According to r²SCAN, Ta₄ScS₈ (space group P6₃/mmc) has an interband ε2 averaged over 800–2500 nm of 1.9.
At the SevenNet-0 (machine-learned potential) level, MgNaBO₃ (space group P1̄) shows a softest optical mode frequency at q = 0 (negative if unstable) of 117.7 cm⁻¹.
According to r²SCAN, Cu₂Ca₃Ge₄ (space group C2/m) has an Im ε_inter at ħω = 3 eV of 12 and an Im ε_inter at ħω = 5 eV of 6.5.
At the HSE06 level, LaSrPS (space group R3m) shows an ε∞ of 6.86, a refraction index of 2.62, a double refraction of 0.195, a reflectance R (hν < Eg) of 0.200 and an electronic polarizability αe of 17.5 Å³ per formula unit.
According to r²SCAN, Ga₂Ca₄N (space group I4₁/amd) has a L* of 74, an a* (CIELAB colour) of 0.00, a CIELAB b* of 1 and a C* of 1.
At the r2SCAN+rVV10 level, UTl₂Br₅Cl (space group I4mm) shows a conduction-band effective mass of 16.00 m0.
At the r²SCAN level, CaLa2SnO6 (space group R3) shows an atomic volume of 14.5 Å³/atom.
According to PET-OMAD-S+D3(BJ) (machine-learned potential), In₅As₄Sb (space group I4̄m2) (under uniaxial strain of +1.6% in the [001] direction) (remark: without LO-TO splitting) has a highest Γ-point phonon frequency of 225 cm⁻¹.
At the r²SCAN level, Ir₃MgCa₃ (space group Cmcm) (remark: metallic, and in good metals electrons carry most of the heat) shows a bulk-to-shear modulus ratio of 2.19, a longitudinal speed of sound of 3.96 km s⁻¹, a shear-wave speed cs of 2.11 km s⁻¹, a Debye velocity of 2.36 km s⁻¹, a Debye temperature of 250 K and a κph,min of 0.58 W/(m K).
According to r2SCAN+rVV10, C8H7BrClNO (space group P21/c) has a mean C Bader volume of 9.8 Å³, a mean H Bader volume of 5.6 Å³, a mean O Bader volume of 16.4 Å³, a mean N Bader volume of 13.4 Å³, a mean Br Bader volume of 36.4 Å³ and a mean Cl Bader volume of 29.6 Å³.
According to r2SCAN+U, LiNbO3-type manganese metastannate has a maximal altermagnetic spin-splitting energy of 0.17 eV, an average altermagnetic (AM) splitting of opposite-spin bands of 0.037 eV and an E(lowest non-altermagnetic order) − E(lowest altermagnetic order) of 4.5 meV per magnetic atom.
At the r²SCAN level, bismuth scandate (space group Pcca) shows an energy separation between the two highest valence bands of 0.00 eV.
According to SOGGA, a CuMoTi₆(1 0 0) slab (space group I4/mmm) (10.7 Å thick film) has an E_vac − EF of 4.08 eV.
According to r2SCAN and r2SCAN+rVV10, BeCdTe₂ (space group Pmn2₁) has a static k value of 9.8.
At the r2SCAN + SOC level, Ir₂ZnSe₄ (space group Fd3̄m) (remark: The undoped crystal's own electrons and holes change the coefficient by 10 μV/K or more up to 10¹⁸ per cm³ at 600 K and up to 10¹⁹ at 900 K, and the second set's often at heavier doping and lower temperature too. Those values, of which some even have their sign reversed, hang on the gap, and on giving electrons and holes the same relaxation time. r2SCAN usually makes a gap too narrow. HSE06 gives these bands a gap of 1.59 eV) shows a Seebeck coefficient at zero doping and T = 600 K of -513 uV/K and a Seebeck coefficient at zero doping and T = 900 K of -360 uV/K.
At the r2SCAN + SOC level, mobile holes (h⁺) in orthorhombic lithium titanyl phosphate shows a Seebeck coefficient at 900 K and a carrier concentration of 1e+18 cm⁻³ of 798 uV/K, a Seebeck coefficient at 900 K and a carrier concentration of 1e+19 cm⁻³ of 600 uV/K, a Seebeck coefficient at 900 K and a carrier concentration of 1e+20 cm⁻³ of 401 uV/K and a Seebeck coefficient at 900 K and a carrier concentration of 1e+21 cm⁻³ of 204 uV/K.